Simulation summary

BaPtCuAl5 [Imm2] was studied in DFT (r2SCAN), where its ε″ (interband, 3 eV) equals 14 and its ε″ (interband, 5 eV) equals 5.7.
BaSnTeO6 [P312] was studied in DFT (r2SCAN), where its average vibrational frequency of the barium atoms equals 93 cm⁻¹, its average vibrational frequency of the tin atoms equals 211 cm⁻¹, its average vibrational frequency of the tellurium atoms equals 255 cm⁻¹ and its average vibrational frequency of the oxygen atoms equals 453 cm⁻¹.
Bi2Ge2S5 [P-3m1] was studied in r2SCAN+rVV10, where its effective mass of electrons in the (001) plane equals 0.18 m_e and its electron m* (∥ c) equals 8.6 m_e.
Within DFT (r2SCAN), Al2NiRh [Fm-3m] is found to have an average DOS within approximately ±0.2 eV of the Fermi level of 0.591 states/eV per atom and an avg. Fermi velocity vF of 5.027 10⁵ m/s.
Within r2SCAN+rVV10, C12H20N2O2 [P-1] is found to have an energy separation ΔE to the next valence band of 0.15 eV.
ReY2O5 [P4/n] was studied in DFT (r2SCAN), where its net magnetic moment μ equals 0.00 μB per atom.
Holes in Li12Na2KCsSi4O16 [I4/m] was studied in r2SCAN+SOC (remark: The holes are so heavy that they may hop rather than move in bands, which the calculation assumes), where its thermopower S with 1e+18 carriers/cm³ at 900 K equals 821 μV K⁻¹, its thermopower S with 1e+19 carriers/cm³ at 900 K equals 622 μV K⁻¹, its thermopower S with 1e+20 carriers/cm³ at 900 K equals 424 μV K⁻¹ and its thermopower S with 1e+21 carriers/cm³ at 900 K equals 227 μV K⁻¹.
Nb3Cr [P4/mmm] was studied in WC, where its calculated band gap equals 0.00 eV.
Within HISS, Cr3Se4 [P-1] (+3% biaxial strain in the (001) plane, other dimensions held) is found to have a net magnetic moment μ of 0.00 μB per atom.
Within r2SCAN with HSE06 band edges, zirconium substituting for lutetium (Zr_{Lu}) in WLu2O6 [P212121] (4a position with (x, y, z) = (0.01, 0.1, 0.47)) (remark: further charges may be stable) is found to have a ZPL position for hole capture by a center of charge 0 of 3.88 eV, a relaxation energy E_rel (hole capture, initial charge 0) of 0.88 eV, a ⟨ħω⟩ (h⁺ capture, initial q = 0) of 76 meV, a lower bound on the HR factor for hole capture at charge 0 of 11.6, a classical barrier ΔEb for non-radiative hole capture in the 0 charge state of 2.56 eV and a vertical emission energy for radiative hole capture by the 0 state of 3.00 eV.
PdCo9V2 [P4/mmm] was studied in DFT (r2SCAN), where its bulk resistivity times mean free path along the axis where the product is largest equals 15.2 ×10⁻¹⁶ Ω m² and its spin polarization of the current equals -25 %.
β1-AlCu3 [Fm-3m] was studied in DFT (r2SCAN), where its shortest Cu–Al bond length equals 2.50 angstrom and its Cu–Cu nearest-neighbor distance equals 2.50 angstrom.
Within r2SCAN+rVV10, Cs5AsP4S12 [P42/m] is found to have a heat of formation of -0.91 eV per atom.
AgCs4IBr2 [P2/m] was studied in r2SCAN+SOC, where its spin splitting of the valence band equals 0.00 meV, its coefficient α of the SOC-induced valence-band spin splitting equals 0.00 eV Å, its conduction-band spin splitting equals 0.00 meV and its conduction-band spin-splitting coefficient α equals 0.00 eV Å.
Within DFT (r2SCAN), calcium orthogermanate [Fddd] is found to have a mean atoms-in-molecules (AIM) charge on Ca of 1.61 e, a mean atoms-in-molecules (AIM) charge on Ge of 2.39 e and a mean atoms-in-molecules (AIM) charge on O of -1.40 e.
Within hybrid DFT (HSE06), PdBaCsO3 [C2/m] is found to have a calculated lowest direct bandgap of 0.96 eV.
A free-standing 2D crystal of YFBr2 was studied in DFT (PBEsol), where its electron affinity χ equals 3.72 eV.
Within CCSD(T) embedded in RPA+, a neutral oxygen monovacancy (V_{O}) in rhombohedral lanthanum aluminate (q = 0) (remark: this method missed its lab check) is found to have a formation energy with the chemical potential set to half the energy of a free O2 molecule of 6.96 eV.
Within r2SCAN with HSE06 band edges, a nitrogen monovacancy (V_{N}) in c-hafnium(IV) nitride (at the chemical potentials of the host's decomposition phases) (remark: further charges may be stable) is found to have a defect formation energy at the valence band maximum (q = +2) of 0.64 eV, a defect formation energy at the valence band maximum (q = +1) of 1.53 eV and a defect formation energy at the valence band maximum (q = 0) of 3.47 eV.
Silicon substituting for aluminum (Si_{Al}) in magnesium aluminate spinel was studied in DD-RSH-CAM (remark: further charges may be stable), where its (−1/+1) thermodynamic transition level above the valence band edge equals 8.46 eV and its (−1/+1) thermodynamic transition level below the conduction band edge equals 0.84 eV.
Within DFT (r2SCAN), a (107)-oriented surface of Cu3Ti2 [I4/mmm] is found to have a γ_surf of 1.99 J/m2.
BaB2S4 [Cc] was studied in r2SCAN+rVV10, harmonic, where its minimum optical phonon frequency at q = 0 (r2SCAN, imaginary given as negative) equals 65 cm⁻¹, its r2SCAN wavenumber of the highest optical mode at Γ excluding the non-analytical term equals 909 cm⁻¹, its DFT (r2SCAN) frequency of the lowest-lying period-doubling lattice mode (imaginary taken as negative) equals 26 cm⁻¹, its wavenumber of the largest imaginary mode at the r²SCAN level (written as negative, 0 if absent) equals 0 cm⁻¹, its highest lattice vibrational frequency from the r2SCAN meta-GGA equals 918 cm⁻¹ and its average phonon frequency (r2SCAN) equals 348 cm⁻¹.
Within DFT (r2SCAN), OsRuNiBa3O9 [P-3m1] is found to have an average volume per atom of 13.5 Å³ per atom.
Within Stillinger-Weber (force field), HgCd7S7Se [R3m] is found to have a GH of 37.65 GPa, a Hill Young's modulus EH of 93.45 GPa, a second-order elastic constant C11 of 113.2 GPa, a second-order elastic constant C12 of 34.68 GPa, a second-order elastic constant C13 of 31.88 GPa and a second-order elastic constant C33 of 117.9 GPa.